When SbB5As4O20 in I-4 is calculated with r2SCAN, static, by perturbation theory, the max. static d_eff (all polarizations parallel) is 4.21 pm/V and the static Kurtz–Perry effective NLO coefficient d_KP is 3.08 pm/V.